Formula & Space group & Functional & Remark & Result \\
\hline
CdHg4S5 & I-4m2, No. 119 & GGA-PBEsol & - & unit-cell volume (20 atoms) 507.8 Å³; volume per atom 25.39 Å³ \\
AlGe4Pd3Y2 & P-4m2, No. 115 & r²SCAN & - & cell volume 182.3 Å³; number of atoms in the cell 10; volume per atom 18.23 Å³ \\
CsS & Immm & SCAN+rVV10 & - & cell volume 333.6 Å³; number of atoms in the cell 8 \\
K2HfF6 & Fm-3m & HSE & - & unit cell volume (Z = 4) 665.3 Å³; volume per atom 18.48 Å³ \\
AlBNAs & R3m & r²SCAN & - & volume of the conventional unit cell (hexagonal axes, Z = 3) 148.6 Å³ \\
Ag2MgSSe3Si & Cm, No. 8 & r²SCAN & - & volume of the unit cell (Z = 2) 387.7 Å³ \\
HgPb3S6Sn2 & C2/m, No. 12 & SevenNet-l3i5 (machine-learned potential) & - & conventional cell volume (Z = 2) 659.8 Å³; volume per atom 27.49 Å³ \\
Na2Ta6C7 & P-3m1 & r²SCAN & - & unit cell volume 193.4 Å³; number of formula units Z 1 \\
Ba4Ni6MoO16 & Fmm2 & PBE+U & - & volume of the conventional unit cell (Z = 4) 1994 Å³ \\
Al2NiRh & P4/mmm, No. 123 & GGA-PBE & - & unit cell volume 51.50 Å³; number of formula units Z 1 \\
ClLa2O2 & P-3m1, No. 164 & r²SCAN+rVV10 & - & volume of the unit cell 102.8 Å³; number of atoms in the cell 5 \\
ScHfZr6 & Amm2 & MACE-MPA-0 (machine-learned potential) & - & conventional cell volume (16 atoms) 371.6 Å³ \\
AuF6Ta & R-3, No. 148 & GGA-PBEsol & doubtful: it relaxed to a cell whose proportions differ from the given one's by over 8% & volume of the unit cell (hexagonal axes) 403.6 Å³; number of atoms in the cell 24; volume per atom 16.82 Å³ \\
Au2NiSn & R3m & HSE & - & unit cell volume (hexagonal axes, Z = 3) 219.2 Å³; volume per atom 18.27 Å³ \\
Y2MgPtO6 & R3 & r²SCAN & - & unit cell volume (hexagonal axes) 357.6 Å³; number of formula units Z 3 \\
Al2MoZn & I4/mmm, No. 139 & r²SCAN & - & cell volume (16 atoms) 232.0 Å³; volume per atom 14.50 Å³ \\
O2P2Te & I4/mmm, No. 139 & r²SCAN & - & conventional cell volume (10 atoms) 143.2 Å³ \\
C30H25BBr3N6Tl & R3, No. 146 & r²SCAN+rVV10 & - & unit cell volume (hexagonal axes, Z = 3) 2196 Å³; volume per atom 11.09 Å³ \\
HgMg3Se2Te2 & Cmm2, No. 35 & WC & - & unit cell volume 488.6 Å³; number of formula units Z 2 \\
Hf2TiN4 & Pnma & r²SCAN & - & unit cell volume 311.1 Å³; number of formula units Z 4 \\
LaMnO6Ti2 & P42/nmc, No. 137 & r²SCAN & - & unit-cell volume 456.0 Å³; number of atoms in the cell 40 \\
CuSiY2 & R3m, No. 160 & r²SCAN+rVV10 & - & unit cell volume (hexagonal axes) 286.1 Å³; number of atoms in the cell 12; volume per atom 23.84 Å³ \\
Co2Cu5 & I4/mmm & GGA-PBEsol & - & volume of the conventional unit cell 154.8 Å³; number of formula units Z 2 \\
ZnCuP2O7 & P1 & GGA-PBEsol & - & unit cell volume 121.7 Å³; number of formula units Z 1 \\